According to PBEsol, orthorhombic MgCd₅HfO₈ (Immm) has a unit cell volume (Z = 2) of 395.1 Å³ and a volume per atom of 13.17 Å³.
At the PBE level, orthorhombic TiNbSi₄ (Amm2) shows a unit cell volume of 177.1 Å³ and a number of atoms in the cell of 12.
According to PET-OMat-S (machine-learned potential), rhombohedral Sc₃Ag₃ReSe₈ (R3̄m) has a unit cell volume (hexagonal axes, 45 atoms) of 1046 Å³.
According to r2SCAN, LaAuAl5Ga (P4mm) has a unit cell volume of 157.2 Å³ and a number of atoms in the cell of 8.
According to r2SCAN, orthorhombic Ru₃SeS₅ (P2₁2₁2₁) has a unit cell volume (Z = 4) of 553.0 Å³.
According to PBEsol, orthorhombic Cs₄Ca₄AsPSb₂ (Aem2) has a unit cell volume (48 atoms) of 1844 Å³ and a volume per atom of 38.41 Å³.
According to SevenNet-0 (machine-learned potential), half-Heusler NbCoGe has a unit cell volume (Z = 4) of 192.3 Å³.
At the r2SCANh level, monoclinic TlBi₁₁In₂₀O₄₈ (C2) shows a unit cell volume (Z = 2) of 2350 Å³.
At the r2SCAN level, hexagonal Ti₄GaAlN₂ (P6̄m2) shows a unit cell volume (8 atoms) of 103.8 Å³.
At the HSE06 level, CsCl-type PdLi (Pm-3m) shows a unit cell volume of 26.32 Å³ and a number of atoms in the cell of 2.
According to PBEsol, monoclinic FeCo₄Zn (C2/m) has a unit cell volume of 130.5 Å³, a number of atoms in the cell of 12 and a volume per atom of 10.88 Å³.
According to r2SCAN, trigonal NbCr₃Al₂C₂ (P3m1) has a unit cell volume of 94.77 Å³, a number of atoms in the cell of 8 and a volume per atom of 11.85 Å³.